Calculated properties

Pd2Ru2La3Ge4 (Immm, No. 71) / DFT (r2SCAN) / bare plasma frequency ωpl: 2.61 eV / root-mean-square Fermi velocity: 3.11 ×10⁵ m/s / ρλ: 24.4 ×10⁻¹⁶ Ω m² / smallest intraband plasma frequency: 2.42 eV / maximum plasma energy ħω_p: 2.86 eV / ρλ product along the best axis: 20.4 ×10⁻¹⁶ Ω m²
In2Ni2Mg (P2_1/m, No. 11) / DFT (r2SCAN) / bare plasma frequency ωpl: 4.59 eV / root-mean-square Fermi velocity: 5.04 ×10⁵ m/s / ρλ: 12.4 ×10⁻¹⁶ Ω m² / smallest intraband plasma frequency: 3.93 eV / maximum plasma energy ħω_p: 4.93 eV / ρλ product along the best axis: 10.7 ×10⁻¹⁶ Ω m²
ZnRh2Ni4 (C2/m, No. 12) / DFT (r2SCAN) / bare plasma frequency ωpl: 4.48 eV / root-mean-square Fermi velocity: 3.37 ×10⁵ m/s / ρλ: 10.8 ×10⁻¹⁶ Ω m² / smallest intraband plasma frequency: 4.10 eV / maximum plasma energy ħω_p: 4.81 eV / ρλ product along the best axis: 10.2 ×10⁻¹⁶ Ω m²
MnRhTeO6 (P-31c) / r2SCAN+U / bare plasma frequency ωpl: 1.16 eV / root-mean-square Fermi velocity: 1.39 ×10⁵ m/s / ρλ: 54.8 ×10⁻¹⁶ Ω m² / smallest intraband plasma frequency: 1.13 eV / maximum plasma energy ħω_p: 1.21 eV / ρλ product along the best axis: 48.6 ×10⁻¹⁶ Ω m²
Ni21Hf8 (P-1, No. 2) / DFT (r2SCAN) / bare plasma frequency ωpl: 1.79 eV / root-mean-square Fermi velocity: 1.57 ×10⁵ m/s / ρλ: 26.4 ×10⁻¹⁶ Ω m² / smallest intraband plasma frequency: 1.67 eV / maximum plasma energy ħω_p: 1.92 eV / ρλ product along the best axis: 22.9 ×10⁻¹⁶ Ω m²
PdAg4Au (C2/m) / DFT (r2SCAN) / bare plasma frequency ωpl: 6.97 eV / root-mean-square Fermi velocity: 11.2 ×10⁵ m/s / ρλ: 11.6 ×10⁻¹⁶ Ω m² / smallest intraband plasma frequency: 6.52 eV / maximum plasma energy ħω_p: 7.62 eV / ρλ product along the best axis: 9.91 ×10⁻¹⁶ Ω m²
Zn2NiTi (F-43m, No. 216) / DFT (r2SCAN) / bare plasma frequency ωpl: 2.89 eV / root-mean-square Fermi velocity: 3.12 ×10⁵ m/s / ρλ: 19.7 ×10⁻¹⁶ Ω m²
Al3AgCu4 (Pmma, No. 51) / DFT (r2SCAN) / bare plasma frequency ωpl: 6.17 eV / root-mean-square Fermi velocity: 9.35 ×10⁵ m/s / ρλ: 12.9 ×10⁻¹⁶ Ω m² / smallest intraband plasma frequency: 5.32 eV / maximum plasma energy ħω_p: 7.12 eV / ρλ product along the best axis: 10.5 ×10⁻¹⁶ Ω m²
Pt5SrAs2 (Immm, No. 71) / DFT (r2SCAN) / bare plasma frequency ωpl: 3.07 eV / root-mean-square Fermi velocity: 3.17 ×10⁵ m/s / ρλ: 18.6 ×10⁻¹⁶ Ω m² / smallest intraband plasma frequency: 2.91 eV / maximum plasma energy ħω_p: 3.35 eV / ρλ product along the best axis: 16.7 ×10⁻¹⁶ Ω m²
Ga3CuSc4 (Pmm2, No. 25) / DFT (r2SCAN) / bare plasma frequency ωpl: 3.36 eV / root-mean-square Fermi velocity: 3.56 ×10⁵ m/s / ρλ: 16.7 ×10⁻¹⁶ Ω m² / smallest intraband plasma frequency: 2.17 eV / maximum plasma energy ħω_p: 4.54 eV / ρλ product along the best axis: 10.2 ×10⁻¹⁶ Ω m²
Ga2Pt4MgY (R-3m, No. 166) / DFT (r2SCAN) / bare plasma frequency ωpl: 5.27 eV / root-mean-square Fermi velocity: 6.52 ×10⁵ m/s / ρλ: 13.2 ×10⁻¹⁶ Ω m² / smallest intraband plasma frequency: 3.79 eV / maximum plasma energy ħω_p: 5.87 eV / ρλ product along the best axis: 10.5 ×10⁻¹⁶ Ω m²
MgAg2Ga (Fm-3m) / DFT (r2SCAN) / bare plasma frequency ωpl: 7.83 eV / root-mean-square Fermi velocity: 13.8 ×10⁵ m/s / ρλ: 11.3 ×10⁻¹⁶ Ω m²
Bi2CrSc6 (P-62m, No. 189) / DFT (r2SCAN) / bare plasma frequency ωpl: 1.44 eV / root-mean-square Fermi velocity: 3.06 ×10⁵ m/s / ρλ: 74.8 ×10⁻¹⁶ Ω m² / smallest intraband plasma frequency: 1.06 eV / maximum plasma energy ħω_p: 2.00 eV / ρλ product along the best axis: 39.6 ×10⁻¹⁶ Ω m²
V6Ge2P (P-62m, No. 189) / DFT (r2SCAN) / bare plasma frequency ωpl: 1.76 eV / root-mean-square Fermi velocity: 1.57 ×10⁵ m/s / ρλ: 29.1 ×10⁻¹⁶ Ω m² / smallest intraband plasma frequency: 1.47 eV / maximum plasma energy ħω_p: 2.22 eV / ρλ product along the best axis: 19.6 ×10⁻¹⁶ Ω m²
Zn9Co2Sr (I4_1/amd, No. 141) / DFT (r2SCAN) / bare plasma frequency ωpl: 2.42 eV / root-mean-square Fermi velocity: 2.72 ×10⁵ m/s / ρλ: 26.4 ×10⁻¹⁶ Ω m² / smallest intraband plasma frequency: 2.07 eV / maximum plasma energy ħω_p: 2.57 eV / ρλ product along the best axis: 24.0 ×10⁻¹⁶ Ω m²
AlCuTb (P-62m, No. 189) / DFT (r2SCAN) / bare plasma frequency ωpl: 3.53 eV / root-mean-square Fermi velocity: 3.69 ×10⁵ m/s / ρλ: 16.2 ×10⁻¹⁶ Ω m² / smallest intraband plasma frequency: 3.13 eV / maximum plasma energy ħω_p: 4.20 eV / ρλ product along the best axis: 12.0 ×10⁻¹⁶ Ω m²
ordered PdIn0.2Al0.8 (P4/mmm, No. 123) / DFT (r2SCAN) / bare plasma frequency ωpl: 7.29 eV / root-mean-square Fermi velocity: 10.2 ×10⁵ m/s / ρλ: 9.62 ×10⁻¹⁶ Ω m² / smallest intraband plasma frequency: 6.47 eV / maximum plasma energy ħω_p: 7.67 eV / ρλ product along the best axis: 8.73 ×10⁻¹⁶ Ω m²
Y3Rh4Sn (R-3m) / DFT (r2SCAN) / bare plasma frequency ωpl: 3.52 eV / root-mean-square Fermi velocity: 3.58 ×10⁵ m/s / ρλ: 16.1 ×10⁻¹⁶ Ω m² / smallest intraband plasma frequency: 3.46 eV / maximum plasma energy ħω_p: 3.63 eV / ρλ product along the best axis: 14.9 ×10⁻¹⁶ Ω m²
Pd2Ba5 (C2/c, No. 15) / DFT (r2SCAN) / bare plasma frequency ωpl: 1.31 eV / root-mean-square Fermi velocity: 2.17 ×10⁵ m/s / ρλ: 67.4 ×10⁻¹⁶ Ω m² / smallest intraband plasma frequency: 1.20 eV / maximum plasma energy ħω_p: 1.38 eV / ρλ product along the best axis: 62.1 ×10⁻¹⁶ Ω m²
ZnMn2C (P6_3/mmc, No. 194) / DFT (r2SCAN) / bare plasma frequency ωpl: 3.36 eV / root-mean-square Fermi velocity: 3.72 ×10⁵ m/s / ρλ: 17.5 ×10⁻¹⁶ Ω m² / smallest intraband plasma frequency: 2.40 eV / maximum plasma energy ħω_p: 3.75 eV / ρλ product along the best axis: 14.7 ×10⁻¹⁶ Ω m²
LaAgIn3 (I4mm) / DFT (r2SCAN) / bare plasma frequency ωpl: 3.62 eV / root-mean-square Fermi velocity: 7.33 ×10⁵ m/s / ρλ: 30.8 ×10⁻¹⁶ Ω m² / smallest intraband plasma frequency: 2.02 eV / maximum plasma energy ħω_p: 4.19 eV / ρλ product along the best axis: 23.9 ×10⁻¹⁶ Ω m²
GaCu2SrSi (Imm2, No. 44) / DFT (r2SCAN) / bare plasma frequency ωpl: 5.10 eV / root-mean-square Fermi velocity: 7.04 ×10⁵ m/s / ρλ: 14.5 ×10⁻¹⁶ Ω m² / smallest intraband plasma frequency: 4.51 eV / maximum plasma energy ħω_p: 5.66 eV / ρλ product along the best axis: 13.8 ×10⁻¹⁶ Ω m²
PtNi8Sc3 (R3m, No. 160) / DFT (r2SCAN) / bare plasma frequency ωpl: 2.36 eV / root-mean-square Fermi velocity: 2.06 ×10⁵ m/s / ρλ: 21.1 ×10⁻¹⁶ Ω m² / smallest intraband plasma frequency: 1.93 eV / maximum plasma energy ħω_p: 2.55 eV / ρλ product along the best axis: 18.2 ×10⁻¹⁶ Ω m²
Bi3Pd12Y (P4/mmm, No. 123) / DFT (r2SCAN) / bare plasma frequency ωpl: 2.83 eV / root-mean-square Fermi velocity: 3.08 ×10⁵ m/s / ρλ: 21.7 ×10⁻¹⁶ Ω m² / smallest intraband plasma frequency: 1.47 eV / maximum plasma energy ħω_p: 3.31 eV / ρλ product along the best axis: 16.2 ×10⁻¹⁶ Ω m²
Cu4LaP2 (R-3m, No. 166) / DFT (r2SCAN) / bare plasma frequency ωpl: 3.84 eV / root-mean-square Fermi velocity: 7.21 ×10⁵ m/s / ρλ: 24.7 ×10⁻¹⁶ Ω m² / smallest intraband plasma frequency: 3.46 eV / maximum plasma energy ħω_p: 4.51 eV / ρλ product along the best axis: 18.6 ×10⁻¹⁶ Ω m²
Al4Cr2Zr (I4/mmm, No. 139) / DFT (r2SCAN) / bare plasma frequency ωpl: 1.00 eV / root-mean-square Fermi velocity: 1.98 ×10⁵ m/s / ρλ: 104 ×10⁻¹⁶ Ω m² / smallest intraband plasma frequency: 0.75 eV / maximum plasma energy ħω_p: 1.11 eV / ρλ product along the best axis: 89.8 ×10⁻¹⁶ Ω m²
GaPd2Y2 (Immm, No. 71) / DFT (r2SCAN) / bare plasma frequency ωpl: 4.08 eV / root-mean-square Fermi velocity: 4.96 ×10⁵ m/s / ρλ: 16.1 ×10⁻¹⁶ Ω m² / smallest intraband plasma frequency: 2.55 eV / maximum plasma energy ħω_p: 5.25 eV / ρλ product along the best axis: 11.2 ×10⁻¹⁶ Ω m²
SnZrCo2 (P6_3/mmc, No. 194) / DFT (r2SCAN) / bare plasma frequency ωpl: 2.47 eV / root-mean-square Fermi velocity: 2.89 ×10⁵ m/s / ρλ: 24.8 ×10⁻¹⁶ Ω m² / smallest intraband plasma frequency: 1.50 eV / maximum plasma energy ħω_p: 2.84 eV / ρλ product along the best axis: 19.5 ×10⁻¹⁶ Ω m²
In2Ni3Te2 (R-3m, No. 166) / DFT (r2SCAN) / bare plasma frequency ωpl: 3.41 eV / root-mean-square Fermi velocity: 4.25 ×10⁵ m/s / ρλ: 19.6 ×10⁻¹⁶ Ω m² / smallest intraband plasma frequency: 2.88 eV / maximum plasma energy ħω_p: 3.64 eV / ρλ product along the best axis: 17.8 ×10⁻¹⁶ Ω m²
ScMnRhPt (F-43m) / DFT (r2SCAN) / bare plasma frequency ωpl: 4.28 eV / root-mean-square Fermi velocity: 5.34 ×10⁵ m/s / ρλ: 15.7 ×10⁻¹⁶ Ω m² / transport spin polarization: 42 %
Zn16Cu7Zr6 (Fm-3m, No. 225) / DFT (r2SCAN) / bare plasma frequency ωpl: 2.39 eV / root-mean-square Fermi velocity: 2.81 ×10⁵ m/s / ρλ: 30.0 ×10⁻¹⁶ Ω m²
Ir2Rh3Mg (C2/m, No. 12) / DFT (r2SCAN) / bare plasma frequency ωpl: 5.09 eV / root-mean-square Fermi velocity: 3.90 ×10⁵ m/s / ρλ: 8.71 ×10⁻¹⁶ Ω m² / smallest intraband plasma frequency: 2.99 eV / maximum plasma energy ħω_p: 6.49 eV / ρλ product along the best axis: 5.66 ×10⁻¹⁶ Ω m²